| Compound | Space group | System | Method | Result |
|---|---|---|---|---|
| trigonal ScInS2 | P-3m1 | - | SG4 | N(E) within ~0.2 eV of EF 0.089 states/eV per atom; VRH shear modulus G 22.98 GPa; Hill Young's modulus EH 60.23 GPa; elastic constant C11 91.61 GPa; elastic constant C12 29.66 GPa; elastic constant C13 30.53 GPa |
| monoclinic AlNbO4 | C2/m | - | HSE06+BSE | exciton binding energy (lowest direct state) 1.105 eV; lowest bright exciton energy 4.551 eV; refractive index at λ = 589 nm from the Bethe–Salpeter equation 2.074 |
| SrRh4B | P6/mmm | - | DFT (r2SCAN) | partial DOS of Sr 4d states at EF per eV and Sr atom 0.24; partial DOS of Rh 4d states at EF per eV and Rh atom 1.29; partial DOS of B 2p states at EF per eV and B atom 0.20 |
| tetragonal SrPdN | P4_2/mmc | - | DFT (r2SCAN) | avg. Im ε_inter for λ from 800 to 2500 nm 6.3 |
| monoclinic HgCN2 | P2_1/c | - | hybrid DFT (HSE06) | calculated minimum vertical gap between the valence and conduction bands 3.42 eV; calculated electronic band gap Eg with SOC included 3.21 eV; calculated direct band gap with SOC 3.42 eV |
| trigonal TiTa2Se4S2 | P3m1 | - | r2SCAN+rVV10 | electronic density of states N(EF) with SO coupling 0.47 per eV per atom |
| LaNi2Ga | Pmma | - | DFT (r2SCAN) | ρλ figure of merit along the worst transport axis 21.0 ×10⁻¹⁶ Ω m² |
| orthorhombic Zr3GaO | Cmcm | - | DFT-PBEsol | bulk modulus 156 GPa |
| monoclinic Y8As4S3 | C2/m | - | DFT (r2SCAN) | ρλ figure of merit along the worst transport axis 27.6 ×10⁻¹⁶ Ω m² |
| tetragonal Tl2TcBr2Cl4 | I4/mmm | - | r2SCAN+rVV10 | antiferromagnetic ordering temperature 18 K; mean-field estimate of the ordering temperature 34 K; Weiss constant θ -87 K; magnon bandwidth W 10 meV; largest spin-wave velocity 7.9 km/s; magnon velocity (minimum) 1.9 km/s |
| ZnHfN2 | P3m1 | at 600 K | DFT (r2SCAN) | frequency at 50% cumulative lattice thermal conductivity for 100 nm grains 90 cm-1; frequency at 90% cumulative lattice thermal conductivity for 100 nm grains 208 cm-1 |
| trigonal Hf3NbZn8 | P3m1 | - | DFT (r2SCAN) | electric field gradient (EFG) Vzz at niobium nuclei 3.18 ×10²¹ V/m²; Nb-site field-gradient asymmetry parameter 0.00; modulus of the niobium nuclear quadrupole coupling e²Qq/h 24.6 MHz; highest nuclear quadrupole resonance frequency of niobium 4.10 MHz |
| orthorhombic InRhO3 | Pnma | - | r2SCAN shifted to the HSE06 gap | calculated optical absorption onset relative to Eg 0.28 eV; lowest photon energy with direct absorption coefficient α_dir ≥ 10 μm⁻¹ 3.00 eV; optical absorption coefficient for vertical transitions at a wavelength of 589 nm 0.00 per μm; ideal PCE at 0.5 μm absorber thickness (direct transitions only) 10.9 % |
| orthorhombic TiVO4 | Pmc2_1 | point defect Va_V^{0}, 24-atom cell | hybrid DFT (HSE06) | calculated width of the largest electronic gap close to EF 3.251 eV; calculated energy separation between the highest filled and lowest empty states 3.251 eV; total spin magnetic moment of the cell 1 μB; largest on-site spin moment 0.797 μB |
| NiHf2GeTe5 | R3m | - | r2SCAN+rVV10 | density 7.89 g cm⁻³; E_hull (compound itself excluded from the hull) 78 meV/atom; cohesion energy 4.52 eV/atom; DOS at EF 0.41 per eV per atom |
| monoclinic Sr2AgAuO4 | C2/m | - | hybrid DFT (HSE06) | calculated minimum vertical gap between the valence and conduction bands 2.88 eV; calculated electronic band gap Eg with SOC included 2.63 eV; calculated direct band gap with SOC 2.94 eV |